Computed values

When Bi1 Pb1 Te4 [P-3m1] is calculated with r2SCAN+rVV10, the relative mass taken up as O2 in the first step is 4.3 %.